| Formula | Symmetry | Method | Result |
|---|---|---|---|
| Sr4La3Sb4Cl6 | R-3m | r²SCAN | total magnetic moment 0.00 μB per formula unit |
| CsCaRh4Ge4 | P4/mmm | r²SCAN | net magnetisation per formula unit 0.00 Bohr magnetons |